Computed values

Formula	Space group	Method	Result	measured
Ti2NbGa	Cmcm	r2SCAN	shear modulus 64 GPa; tensile modulus 166 GPa	-
Ga$_5$Pd$_2$Sr	Immm, #71	r2SCAN	shear modulus 37.4 GPa; tensile modulus 96.9 GPa; Poisson's ratio σ 0.30; crystal density 7.18 g/cm³; bulk modulus B 78.4 GPa; A$_U$ 0.17	-
PtNi$_7$Ge$_8$	P-1, #2	r2SCAN	shear modulus 71 GPa; tensile modulus 183 GPa	-
In$_2$Ir$_2$Sr	I4/mmm, #139	r2SCAN+rVV10	shear modulus 35 GPa; tensile modulus 94 GPa	-
ZrHf$_2$N$_4$	Pnma, #62	r2SCAN+rVV10	shear modulus 110 GPa; tensile modulus 283 GPa	-
Be$_2$Mg	P6/mmm, #191	r2SCAN	shear modulus 65 GPa; tensile modulus 151 GPa	-
Zr14NbAg2Hg2Sn	P42/m	r2SCAN+rVV10	shear modulus 61 GPa; tensile modulus 155 GPa	-
Sn$_2$Pd$_3$Na	P6mm, #183	r2SCAN	shear modulus 30 GPa; tensile modulus 81 GPa	-
barium disulfide	C2/c, #15	r2SCAN+rVV10	shear modulus 14.0 GPa; tensile modulus 37.7 GPa; Poisson's ratio σ 0.34; crystal density 3.82 g/cm³; bulk modulus B 39.8 GPa; A$_U$ 0.87	density = 3.84 g/cm³ (YbS2 type, single crystal, X-ray density, X-ray diffraction)
MoO$_5$P	Pnma, #62	r2SCAN+U	shear modulus 40.9 GPa; tensile modulus 101 GPa; Poisson's ratio σ 0.23; crystal density 3.83 g/cm³; bulk modulus B 49.8 GPa; A$_U$ 2.3	MoO5P (P4/n): density = 4.06 g/cm³ (single crystal, directly measured density)
CaSrS$_2$	R-3m, #166	r2SCAN	shear modulus 38 GPa; tensile modulus 94 GPa	-
PdRu$_2$Ti$_3$	P4/mmm, #123	r2SCAN	shear modulus 66.2 GPa; tensile modulus 179 GPa; Poisson's ratio σ 0.35; crystal density 8.45 g/cm³; bulk modulus B 200 GPa; A$_U$ 1.2	-
Ca2RhPt3Si4	P-4m2	r2SCAN	shear modulus 62.1 GPa; tensile modulus 163 GPa; Poisson's ratio σ 0.31; crystal density 8.58 g/cm³; bulk modulus B 145 GPa; A$_U$ 0.08	-
InMg$_2$	P-62m, #189	r2SCAN	shear modulus 18 GPa; tensile modulus 48 GPa	-
cubic perovskite TcSrO$_3$	-	r2SCAN	shear modulus 95.9 GPa; tensile modulus 246 GPa; Poisson's ratio σ 0.28; crystal density 6.24 g/cm³; bulk modulus B 191 GPa; A$_U$ 0.25	-
CaGa2Al2As4	P-3m1	r2SCAN	shear modulus 45 GPa; tensile modulus 111 GPa	-